Computed values

r²SCAN+rVV10 gives BiSSbTe₂ (R3m) a unit cell volume (hexagonal axes, Z = 3) of 463.8 Å³.

r²SCAN+rVV10 gives Cl₆CsPd₂Rb (Fm3̄m) a cell volume V of 967.2 Å³ and a number of formula units Z of 4.

HSE gives LiScS2 (R-3m) a cell volume V (hexagonal axes, 12 atoms) of 213.5 Å³ and a volume per atom of 17.79 Å³.

GGA-PBEsol predicts that CoPdSi₂ (P4mm) has a cell volume V of 49.89 Å³ and a number of atoms in the cell of 4.